Compound & Space group & Case & Theory & Remark & Result \\
\hline
Sr3HfGeO7 & I4mm, #107 & - & revTPSS & doubtful: it includes the strain energy of another functional's geometry & formation energy -2.85 eV/atom \\
Co3Si & I-4, #82 & - & r2SCAN meta-GGA & - & magnetic moment 1.00 μB/atom \\
LuSc2Ga2N5 & R-3m, #166 & - & PET-OMAD-S (machine-learned potential) & - & elastic constant C44 82.70 GPa; Poisson's ratio (Hill average) 0.279; longitudinal speed of sound in a polycrystal 6.742 km/s; transverse speed of sound in a polycrystal 3.732 km/s; elastic Debye temperature 560.8 K \\
ZnGeF6 & R-3 & at 600 K & r2SCAN meta-GGA & - & cubic forces at classical thermal displacements percent of harmonic 23; four phonon percent of heat carrying phonons scattering 20; tunnelling percent of conductivity 17 \\
AgZnPS4 & Pna21, #33 & Ag(Zn), at the defect's most favorable μ limit & r²SCAN with HSE06 band edges & further charges may be stable & formation energy with Fermi level in mid gap -0.32 eV \\
ordered Mg0.5Zn0.5Te & I-42d, #122 & - & r²SCAN+rVV10 and r²SCAN & - & electron Frohlich coupling 0.396; electron polaron binding 12 meV; electron polaron mass 0.17 m_e; hole Frohlich coupling 0.832; hole polaron binding 25 meV; mean longitudinal polar phonon 30 meV \\
LaY2Pd9 & R-3m, #166 & - & r2SCAN meta-GGA & - & volume 18.5 Å³/atom \\
PdRuO4 & P21/c, #14 & - & r2SCAN meta-GGA & - & shear modulus 99.6 GPa; Young's modulus 260 GPa; Poisson ratio 0.30; density 7.09 g/cm³; hydrostatic bulk modulus 213 GPa; universal anisotropy index 2.2 \\
La4Ru2Pd & Fdd2, #43 & - & r2SCAN meta-GGA & - & elastic constant (C44) 13.9 GPa; elastic constant (C55) 15.9 GPa; elastic constant (C66) 27.9 GPa \\
ordered CdTe0.8S0.2 & R3m, #160 & conduction electrons & r²SCAN with spin–orbit coupling & The undoped crystal's own electrons and holes change the coefficient by 10 μV/K or more up to 10¹⁸ per cm³ at 900 K, and the second set's often at heavier doping and lower temperature too. Those values hang on the gap, and on giving electrons and holes the same relaxation time. r2SCAN usually makes a gap too narrow. HSE06 gives these bands a gap of 0.84 eV & highest power factor over relaxation time (300 K) 1.2 ×10¹⁰ W/(m K² s); highest power factor over relaxation time (600 K) 3.3 ×10¹⁰ W/(m K² s); highest power factor over relaxation time (900 K) 5.6 ×10¹⁰ W/(m K² s) \\
Ba7Cr(BO3)6 & P-1, #2 & - & r²SCAN+U & - & field gradient Vzz (Cr) -7.01 ×10²¹ V/m²; field gradient's asymmetry (Cr) 0.30; quadrupole coupling size (Cr) 25.4 MHz; highest NQR line (Cr) 12.9 MHz \\
Sc6IrAg5 & Immm, #71 & - & r2SCAN meta-GGA & - & width of hyperbolic range 0.00 eV; mean interband ε2 from 800 to 2500 nm 20 \\